According to r2SCAN+rVV10, Bi2Sn6Se9 (Cmcm, no. 63) has a volume of 27.6 Å³ per atom. According to r²SCAN, Y4AuPSe2 (P2/m, no. 10) has a states at the Fermi level per eV per atom of its element (Y 4d) of 0.74, a states at the Fermi level per eV per atom of its element (Au 5d) of 0.048, a states at the Fermi level per eV per atom of its element (P 3p) of 0.085 and a states at the Fermi level per eV per atom of its element (Se 4p) of 0.084. At the vdW-DF2 level, Na2MgCl2Br2 (Cmmm) shows a formation energy of -2.00 eV per atom. At the r2SCAN+rVV10 level, Na2InAsTe4 (P2/m, no. 10) shows an electrons per atom (filled shells, As 4p) of 2.9, a band centre from the valence band top (filled shells, As 4p) of -3.68 eV, an electrons per atom (filled shells, Te 5s) of 1.8, a band centre from the valence band top (filled shells, Te 5s) of -10.41 eV, an electrons per atom (filled shells, Te 5p) of 4.5 and a band centre from the valence band top (filled shells, Te 5p) of -1.86 eV. At the HSE06 level, the (10-10) surface of PKU-5 (Al4B6O15) (ending in O over B (out of BO2), O, BO (out of B4O4) and O, from the bulk band edges) shows a surface electron affinity of 1.68 eV. At the r2SCAN+rVV10 level, Ba6Sb2AsBr3 (C2/m, no. 12) shows a mean Bader basin volume (Ba) of 31.0 Å³, a mean Bader basin volume (Sb) of 58.0 Å³, a mean Bader basin volume (As) of 48.5 Å³ and a mean Bader basin volume (Br) of 45.0 Å³. At the HSE06 level, NaPuO(AsO4) (C2/c, no. 15) shows a calculated least direct gap of 2.87 eV. At the a learned potential (on structures that it relaxed and DFT didn't) level, Li4ZnTeO6 (C2/m) (ion: O, by: vacancy, directions: 1) shows a migration barrier for O by vacancies along the easiest path, by a learned potential of 2.24 eV. At the r²SCAN level, Hf2NiSn (P21/m, no. 11) shows an interband ε2 (0.5 eV) of 65, an interband ε2 (0.75 eV) of 44, an interband ε2 (1 eV) of 29, an interband ε2 (1.25 eV) of 20, an interband ε2 (1.5 eV) of 18 and an interband ε2 (2 eV) of 12. At the GGA-PBEsol level, ScGaN2 (P4/nmm, no. 129) shows a lowest optical phonon at the zone centre (negative if imaginary) of -87.07 cm⁻¹. At the r2SCAN shifted to the HSE06 gap level, potassium lutetium sulfide (R-3m, no. 166) shows an onset of direct absorption at 1 per μm of 4.26 eV, a calculated onset above band gap of 0.94 eV, an onset of direct absorption at 10 per μm of 4.29 eV, a direct absorption at 589 nm of 0.00 per μm and an efficiency of an ideal solar cell 0.5 μm thick by direct absorption of 0.0 %. According to r²SCAN, CrIrP (Pnma) has a field gradient Vzz (Cr) of -1.80 ×10²¹ V/m², a field gradient's asymmetry (Cr) of 0.83, a quadrupole coupling size (Cr) of 6.53 MHz, a highest NQR line (Cr) of 3.62 MHz, a field gradient Vzz (P) of 2.31 ×10²¹ V/m² and a field gradient's asymmetry (P) of 0.72. At the HSE06 level, molybdenum replacing tantalum (Mo_Ta) in a-O0.7143Ta0.2857 (site-averaged) (remark: this method missed its lab check; a learned potential made the glass) shows a vertical level above valence band (charge -1 to 0) of 2.45 eV, a vertical level below conduction band (charge -1 to 0) of 2.44 eV, a vertical level above valence band (charge -2 to -1) of 3.02 eV and a vertical level below conduction band (charge -2 to -1) of 1.87 eV. According to r²SCAN, wurtzite indium nitride (P63mc, no. 186) (+1.5% shear, axes [11-20] and [1-100]) (remark: doubtful: the gap is so narrow that the bands may be crossed or inverted) has a calculated smallest direct gap of 0.033 eV. Experiment gives unstrained InN (wurtzite, P63mc) a band gap of 0.7 eV (298 K, approximate). At the r2SCAN+rVV10 level, a-Si–N–H (79 at.% Si, 14 at.% N and 7 at.% H, mass density 2.344 g cm⁻³) (remark: a learned potential made the glass; this method failed its lab check; its conductivities tend to be low) shows a Allen-Feldman thermal conductivity (600 K) of 0.778 W/(m K). According to r²SCAN, carbon replacing silicon adjacent to phosphorus replacing silicon (C_Si–P_Si) in beta-silicon nitride has a transition level above valence band (+1/0) of 2.40 eV, a transition level above valence band (0/-1) of 3.25 eV and a transition level above valence band (-1/-3) of 3.88 eV. According to r2SCAN+D3(BJ), BiSc3S2Te4 (R3m, no. 160) (remark: without LO-TO splitting) has a highest zone-center phonon frequency of 279 cm⁻¹. At the r2SCAN with HSE06 band edges level, the LaPd5/c-BN(110) interface (remark: this method failed its lab check) shows an electron barrier of 2.42 eV and a hole barrier of 3.36 eV. According to r²SCAN, TbMoO4Cl (C2/m, no. 12) has a bulk modulus of 80 GPa. At the HSE06 level, AgSbS (C2/m, no. 12) (P = 3 GPa) shows a lowest optical phonon at the zone centre (negative if imaginary) of 31.92 cm⁻¹. According to r²SCAN, KYMo2O8 (Pbcn, no. 60) has a bulk modulus of 35 GPa. At the r2SCAN with HSE06 band edges level, nickel replacing magnesium (Ni_Mg) in Cu2MgTiS4 (I-42m, no. 121) shows a transition level above valence band (0/-1) of 1.26 eV and a transition level below conduction band (0/-1) of 0.69 eV. According to r²SCAN, ZnTi(BO3)2 (P21/c, no. 14) (calculated at 600 K) has a frequency below which heat is carried (50%) of 105 cm-1 and a frequency below which heat is carried (90%) of 494 cm-1. According to r2SCAN with spin–orbit coupling, NiRh6Pt (C2/m, no. 12) has a magnetic anisotropy constant of 0.57 MJ/m³ and a magnetic anisotropy energy of 0.38 meV per magnetic atom.